DFT results

compound & space group & functional & remark & result \\
\hline
Hf2Ta3MoC6 & P-3m1 & SevenNet-l3i5 (machine-learned potential) & - & volume of the unit cell (12 atoms) 138.4 Å³; volume per atom 11.53 Å³ \\
trigonal Bi$_2$NbTe$_3$ & P$\bar{3}$m1 & rev-vdW-DF2 & doubtful: it relaxed to a cell whose proportions differ from the given one's by over 8% & conventional cell volume (Z = 1) 185.8 Å³; volume per atom 30.97 Å³ \\
LiIrSe2 & R-3m & r2SCAN+D3(BJ) & - & cell volume (hexagonal axes) 217.1 Å³; number of formula units Z 3 \\
rhombohedral NTiW & R3m & r²SCAN & - & volume of the unit cell (hexagonal axes) 108.6 Å³; number of atoms in the cell 9 \\
CaSe2 & I4/mcm & PET-OMat-S (machine-learned potential) & - & unit-cell volume (12 atoms) 300.3 Å³ \\
rhombohedral CuH$_2$Rb & R$\bar{3}$m & r²SCAN & - & volume of the conventional unit cell (hexagonal axes) 287.5 Å³; number of atoms in the cell 12; volume per atom 23.96 Å³ \\
hexagonal AsHgS$_3$W$_2$ & P$\bar{6}$m2 & r²SCAN & - & unit cell volume 397.6 Å³; number of formula units Z 2 \\
TiCr5Ga2 & P-4m2 & GGA-PBEsol & - & cell volume 98.39 Å³; number of formula units Z 1; volume per atom 12.30 Å³ \\
orthorhombic N$_3$Sr$_3$Ta & Cmcm & r²SCAN & - & unit cell volume 562.5 Å³; number of formula units Z 4 \\
monoclinic F$_5$Li$_2$Mn & C2/c & r2SCAN+U & - & unit cell volume (Z = 4) 335.4 Å³ \\
tetragonal H$_2$OSb$_4$Sr$_8$ & I4/mmm & r2SCAN+rVV10 & - & conventional cell volume 856.2 Å³; number of atoms in the cell 30 \\
orthorhombic Br$_3$CsCu$_2$ & Cmcm & GGA-PBEsol & - & volume of the unit cell 669.8 Å³; number of formula units Z 4 \\
trigonal HgSnSr & P3m1 & r²SCAN & - & cell volume V (Z = 3) 276.8 Å³ \\
rhombohedral AsHgK$_4$P & R3m & GGA-PBEsol & - & unit cell volume (hexagonal axes) 757.9 Å³; number of atoms in the cell 21 \\
cubic CrCu$_6$O$_8$ & Fm$\bar{3}$m & r2SCAN+U+rVV10 & - & cell volume V 729.6 Å³; number of formula units Z 4 \\
monoclinic Ag$_2$SiTe$_3$ & Cc & r²SCAN & - & unit cell volume 728.0 Å³; number of formula units Z 4 \\
trigonal BFHf & P$\bar{3}$m1 & GGA-PBEsol & - & conventional cell volume (Z = 2) 76.14 Å³; volume per atom 12.69 Å³ \\
tetragonal Cu$_3$Zn & P4/mmm & HSE12 & - & cell volume 50.14 Å³; number of formula units Z 1 \\
orthorhombic BiIn$_2$S & Fddd & HSE & - & unit cell volume 848.9 Å³; number of atoms in the cell 32 \\
orthorhombic O$_5$Ta$_2$ & Cmmm & MACE-MPA-0 (machine-learned potential) & - & unit cell volume (Z = 2) 198.8 Å³; volume per atom 14.20 Å³ \\
cubic MoNbTa$_2$ & F$\bar{4}$3m & GGA-PBEsol & - & volume of the unit cell (16 atoms) 270.7 Å³ \\
orthorhombic O$_6$Si$_2$Ti & C222 & PET-OMat-S (machine-learned potential) & - & conventional cell volume 288.3 Å³; number of formula units Z 2 \\
hexagonal P$_2$Pt$_3$ & P6/mmm & r²SCAN & - & volume of the conventional unit cell 100.1 Å³; number of atoms in the cell 5 \\
tetragonal BaS$_4$SnSr & I4mm & GGA-PBEsol & - & unit cell volume (Z = 2) 368.0 Å³; volume per atom 26.28 Å³ \\
rhombohedral In$_7$P$_3$Sb$_4$ & R3m & GGA-PBEsol & - & volume of the conventional unit cell (hexagonal axes, Z = 3) 1281 Å³ \\
HfTiCu & P4/nmm & GGA-PBEsol & - & unit-cell volume 98.39 Å³; number of atoms in the cell 6 \\
tetragonal Cu$_2$V$_3$ & I4/mmm & r2SCAN+SOC & - & unit cell volume (Z = 2) 125.4 Å³ \\
monoclinic CdNb$_2$O$_6$ & C2/m & r²SCAN & - & volume of the unit cell (Z = 2) 240.5 Å³; volume per atom 13.36 Å³ \\
monoclinic AgLa$_8$Sn$_2$ & C2/m & GGA-PBEsol & - & conventional cell volume (22 atoms) 686.6 Å³; volume per atom 31.21 Å³ \\
MgSc$_2$Se$_4$ spinel & - & r²SCAN & - & unit cell volume 1396 Å³; number of atoms in the cell 56 \\
cubic Ca$_3$CdO & Pm$\bar{3}$m & HSE & - & volume of the conventional unit cell (Z = 1) 117.7 Å³ \\
monoclinic BiIn$_2$SbSn$_2$ & Pm & MACE-MPA-0 (machine-learned potential) & - & conventional cell volume (Z = 1) 183.8 Å³; volume per atom 30.63 Å³ \\